Calculated properties

We ran r2SCAN+U on GeO2V [C2/m, No. 12] and found that its magnetization M is 0.00 μB/atom.
We ran hybrid DFT (HSE06) on the Sc vacancy (V_Sc) in Na3NdSc2Te6 [C2/m, No. 12] (remark: 4f levels left out) and found that its trap level Et − Ev (−3/−1) is 0.60 eV and its trap depth Ec − Et (−3/−1) is 0.92 eV.
When GaSn2Y6 [P-62m, No. 189] is calculated with DFT (r2SCAN), the saturation magnetization is 0.23 T and the spin polarization at the Fermi level is 90 %.
When CaCs2I6Sr [Fm-3m, No. 225] is calculated with r2SCAN+rVV10, the minimum Ca–I interatomic distance is 3.05 Å, the minimum Sr–I interatomic distance is 3.18 Å and the minimum Cs–I interatomic distance is 4.41 Å.
We ran DFT (r2SCAN) on the (01-18) face of Be2SSe [R3m, No. 160] and found that its specific surface energy is 0.60 J/m^2.
We ran DFT (r2SCAN) on C2H8CdN4O8Re2S2 [P-1, No. 2] and found that its r2SCAN band gap without spin-orbit coupling is 3.24 eV.
When the Ti vacancy (V_Ti) in titanium pyroarsenate [C2/c, No. 15] is calculated with r2SCAN with HSE06 band edges (remark: further charges may be stable), the trap level Et − Ev (−4/−2) is 2.74 eV and the trap depth Ec − Et (−4/−2) is 1.84 eV.
We ran hybrid DFT (HSE06) on the (0 1 0) face of Hg4MgSeTe4 [Imm2, No. 44] (t_film = 4.6 Å) and found that its E_vac − E_VBM is 5.56 eV.